First-principles data

With r2SCAN, we obtain for Y₃P₂Te in #164 a band centre from the Fermi level (filled shells, Te 5p) of -3.91 eV.

Calculations on TlAg₂MnCl₆ in #1 with r2SCAN+U+rVV10 yield a band centre from the Fermi level (filled shells, Mn 3d) of -3.29 eV, an electrons per atom (filled shells, Cl 3p) of 5.5 and a band centre from the Fermi level (filled shells, Cl 3p) of -2.83 eV.

Calculations on Rb₂SbBr₆ in #225 with r2SCAN+rVV10 yield a band centre from the Fermi level (filled shells, Br 4p) of -2.54 eV.

Calculations on La₆PtS₅ in #12 with r2SCAN+rVV10 yield a band centre from the Fermi level (filled shells, S 3p) of -4.46 eV.

Calculations on CoUS₃ in #62 with r2SCAN yield a band centre from the Fermi level (filled shells, S 3p) of -3.73 eV.

Calculations on ScIn2Se4 in R-3m with r2SCAN+rVV10 yield a band centre from the Fermi level (filled shells, Se 4p) of -4.29 eV.

With r2SCAN+rVV10, we obtain for RaYbAgSe3 in Cmcm a band centre from the Fermi level (filled shells, Se 4p) of -2.00 eV.

With r2SCAN+rVV10, we obtain for TiSnTe₃ in #62 a band centre from the Fermi level (filled shells, Te 5s) of -11.36 eV, an electrons per atom (filled shells, Te 5p) of 4.4 and a band centre from the Fermi level (filled shells, Te 5p) of -2.84 eV.

With r2SCAN+rVV10, we obtain for Ge5AsTe4 in I4/mmm a band centre from the Fermi level (filled shells, As 4p) of -2.89 eV, an electrons per atom (filled shells, Te 5s) of 1.8, a band centre from the Fermi level (filled shells, Te 5s) of -11.43 eV, an electrons per atom (filled shells, Te 5p) of 4.1 and a band centre from the Fermi level (filled shells, Te 5p) of -3.19 eV.

With r2SCAN, we obtain for GaCr₅Se₈ in #216 a band centre from the Fermi level (filled shells, Se 4p) of -3.48 eV.

Calculations on Cs₂TlBi₂ in #15 with r2SCAN+rVV10 yield a band centre from the Fermi level (filled shells, Bi 6s) of -10.27 eV, an electrons per atom (filled shells, Bi 6p) of 3.7 and a band centre from the Fermi level (filled shells, Bi 6p) of -1.42 eV.

With r2SCAN+rVV10, we obtain for Ag2SnSe2 in C2/c a band centre from the Fermi level (filled shells, Se 4p) of -3.16 eV.

With r2SCAN, we obtain for CeAsS in #62 a band centre from the Fermi level (filled shells, As 4p) of -3.12 eV, an electrons per atom (filled shells, S 3p) of 4.6 and a band centre from the Fermi level (filled shells, S 3p) of -3.38 eV.

With r2SCAN+rVV10, we obtain for AuSnTe₃ in #2 a band centre from the Fermi level (filled shells, Te 5s) of -11.33 eV, an electrons per atom (filled shells, Te 5p) of 4.2 and a band centre from the Fermi level (filled shells, Te 5p) of -2.89 eV.

Calculations on Ni₂SnSe₃ in #166 with r2SCAN+rVV10 yield a band centre from the Fermi level (filled shells, Se 4p) of -4.00 eV.

With r2SCAN+rVV10, we obtain for TaNb₂WSe₈ in #44 a band centre from the Fermi level (filled shells, Se 4p) of -3.09 eV.